First-principles data

r2SCAN meta-GGA run on Tl in Au finished: d(SFE)/dc = -4.287 mJ/m² per at.%, stacking-fault formation energy per unit area in the pure metal = 32.428 mJ/m², solute misfit volume = 6.895 Å3